Computed values

When Sr₂Pd₄AgSn₃ (#115) is calculated with r2SCAN, the volume of the unit cell is 228.6 Å³ and the number of atoms in the cell is 10.
When Sc₃InAl₃N₇ (#107) is calculated with PET-OMat-S+D3(BJ) (machine-learned potential), the volume of the unit cell is 289.4 Å³ and the number of formula units Z is 2.
We ran r2SCAN on K₂Cd₂SSe₂ (#12) and found that its volume of the unit cell (Z = 2) is 417.5 Å³.
When CuAl2-type In₂Cu is calculated with MS-B86bl, the volume of the unit cell (Z = 4) is 234.4 Å³.
We ran r2SCAN on TaNbN₂ (#187) and found that its volume of the unit cell is 43.28 Å³ and its number of formula units Z is 1.
When Cs₅CuSbAs (#160) is calculated with rev-vdW-DF2, the volume of the unit cell (hexagonal axes, Z = 3) is 1015 Å³.
When Ni₃Pd (#194) is calculated with r2SCAN, the volume of the unit cell (Z = 2) is 94.16 Å³.
We ran r2SCAN+rVV10 on CaCd7Al4As4S8 (Cm) and found that its volume of the unit cell (48 atoms) is 1101 Å³.
We ran r2SCAN on SrSe₂ (#15) and found that its volume of the unit cell (12 atoms) is 352.6 Å³.
We ran PET-OMat-S (machine-learned potential) on Mg₃ZnSe₄ (#221) and found that its volume of the unit cell is 164.6 Å³ and its number of atoms in the cell is 8.
When h-BN (#194) is calculated with LDA, the volume of the unit cell is 34.52 Å³ and the number of formula units Z is 2.
When orthorhombic tridymite (SiO₂) (#20) is calculated with r2SCAN+rVV10, the volume of the unit cell is 342.4 Å³, the number of formula units Z is 8 and the volume per atom is 14.27 Å³.
We ran PET-MAD-S 1.6 (machine-learned potential) on YAl₂N₃ (#164) and found that its volume of the unit cell is 61.93 Å³ and its number of atoms in the cell is 6.
When Td-WSe₂ is calculated with PBE+D3(BJ), the volume of the unit cell is 245.2 Å³ and the number of atoms in the cell is 12.
We ran PBEsol on sigma-phase Ta₂Al and found that its volume of the unit cell (30 atoms) is 501.4 Å³ and its volume per atom is 16.71 Å³.
We ran r2SCAN on GaAlGe2Te2 (R3m) and found that its volume of the unit cell (hexagonal axes, 18 atoms) is 519.8 Å³.
We ran rev-vdW-DF2 on TiSn₂PtS₈ (#8) and found that its volume of the unit cell is 501.0 Å³, its number of atoms in the cell is 24 and its volume per atom is 20.88 Å³.
We ran PET-OMAD-S (machine-learned potential) on Ga₇N₃P₃As (#44) and found that its volume of the unit cell is 453.7 Å³ and its number of formula units Z is 2.
When Ni₅AlP (#123) is calculated with r2SCAN, the volume of the unit cell (Z = 1) is 78.40 Å³ and the volume per atom is 11.20 Å³.
When Sc₂NiAl₈ (#123) is calculated with r2SCAN, the volume of the unit cell (11 atoms) is 180.7 Å³.
We ran r2SCAN on KSbO₂ (#15) and found that its volume of the unit cell (Z = 4) is 300.7 Å³ and its volume per atom is 18.79 Å³.
We ran LDA on TaZrN (#129) and found that its volume of the unit cell (6 atoms) is 84.48 Å³.
When Cs₂GeCl₅Br (#107) is calculated with PBEsol, the volume of the unit cell (Z = 2) is 546.5 Å³ and the volume per atom is 30.36 Å³.
We ran PBEsol on Zr₂AuZn₃ (#166) and found that its volume of the unit cell (hexagonal axes, 18 atoms) is 301.1 Å³.
We ran PBE+D3(BJ) on Bi₂Te₂Se (#166) and found that its volume of the unit cell (hexagonal axes) is 473.5 Å³ and its number of formula units Z is 3.
We ran PBEsol on InAl₃P₂Bi₂ (#35) and found that its volume of the unit cell is 429.0 Å³ and its number of formula units Z is 2.
When Y2Rh2Sn (C2/c) is calculated with r2SCAN, the volume of the unit cell is 426.0 Å³, the number of formula units Z is 4 and the volume per atom is 21.30 Å³.
We ran r2SCAN+rVV10 on 1T-HfSe₂ and found that its volume of the unit cell (Z = 1) is 75.66 Å³.
When LaBiO₂Se (#11) is calculated with r2SCAN, the volume of the unit cell is 212.1 Å³ and the number of atoms in the cell is 10.
When ZnRh2Ga (Fm-3m) is calculated with AM05, the volume of the unit cell is 210.6 Å³, the number of atoms in the cell is 16 and the volume per atom is 13.16 Å³.
We ran MACE-MPA-0 (machine-learned potential) on TiCrP (#189) and found that its volume of the unit cell is 115.4 Å³ and its number of atoms in the cell is 9.
We ran SevenNet-l3i5 (machine-learned potential) on Tl₂PbF₂I₄ (#139) and found that its volume of the unit cell is 622.6 Å³ and its number of formula units Z is 2.